rock-salt SrTe (Fm-3m), -3% uniaxial strain along [001], other dimensions held by PET-MAD-S 1.6+D3(BJ) (machine-learned potential) → energy relative to the unstrained structure 10.20 meV atom⁻¹, uniaxial tensile stress (negative in compression) -3.186 GPa
rock-salt AlAs (Fm-3m), neutral As-on-Al antisite, 54-atom cell, Al-rich by vdW-DF-cx (remark: doubtful: it includes the strain energy of another functional's geometry) → defect formation enthalpy ΔH_f 1.58 eV
1T-NbS₂ (P3̄m1, trigonal) by optB86b-vdW → energy per unit area required to peel a layer from the bulk 29.7 meV/Å^2
CaAuIn₂ (Cmcm, orthorhombic) by r²SCAN → ρ_ph(300 K) along the best-conducting direction (r2SCAN) 13.36 μΩ-cm, ρ_max/ρ_min over crystal directions in r2SCAN 1.39, phonon-limited resistivity at 77 K from the Ziman formula (r2SCAN) 3.08 μΩ-cm, temperature coefficient of the phonon-limited resistivity at room temperature in r2SCAN 0.346 % per K, Drude mean free time of electrons at room temperature from the r2SCAN functional 15.4 fs, ħω_p (r²SCAN) 4.58 eV
Al₃As₂Sb (P3m1, trigonal) by RPBE → direction-averaged hole mass m_h (harmonic mean) 0.215 m₀, Hill shear modulus 35.74 GPa, Hill Young's modulus E_H 88.52 GPa, elastic constant C11 109.2 GPa, elastic constant C12 32.11 GPa
Ca3Gd2Nb5N10 (R-3m) by r²SCAN (remark: the magnetic order is undecided) → maximum magnetic moment on an individual atom 6.88 μ_B, μ_0M_s 0.00 T, abs((N_↑ − N_↓)/(N_↑ + N_↓)) at E_F 0.0 %, E(lowest non-FM order) − E(FM) -1 meV per magnetic atom
W10ZnC10 (P3m1) by r²SCAN → crystal density 14.77 g cm⁻³, atomisation energy per atom 7.53 eV per atom, N(E_F) 0.237 per eV per atom
La₂MgAl₂ (P4/mbm, tetragonal) by r²SCAN → crystal density 4.18 g cm⁻³, energy relative to competing phases 80 meV atom⁻¹, atomisation energy per atom 3.67 eV per atom
SnTiO₄(1 1 0) surface (I4₁md, tetragonal), 9.5 Å thick film by GGA-PBE → surface energy per unit area 0.76 J m⁻²
Tl₂VCS(112̄0) surface (P6̄m2, hexagonal), 5.2 Å thick film by GGA-PBEsol → mean nearest-neighbor separation 2.325 Å, extent of the slab's atomic coordinates along the surface normal 4.254 Å, min. internuclear distance 1.797 Å
LiF (Fm-3m), +1% biaxial strain in the (111) plane by GGA-PBEsol → direction-averaged lattice contribution to the thermal conductivity at room temperature 12.11 W/(m K), lattice thermal conductivity perpendicular to the c axis at room temperature 12.02 W/(m K), lattice thermal conductivity κ_L along c at room temperature 12.29 W/(m K), κ_l,avg (300 K, no isotope scattering) 12.18 W/(m K); vs lab value: LiF (Fm-3m): thermal conductivity 10.4 W/(m K) (single crystal, 309 K, air grown); unstrained LiF (Fm-3m): thermal conductivity 0.113 W/(cm K) (single crystal, at 273 or 293 K); unstrained LiF (cubic, Fm-3m): thermal conductivity 11.3 W/(m K)
OsTe2 (Pa-3) by r²SCAN → hyperbolic bandwidth 0.00 eV, chroma 1, CIE L* 74, red–green coordinate a* -1, CIELAB yellow-blue coordinate b* 0.00, solar absorptance of a flat surface 58 %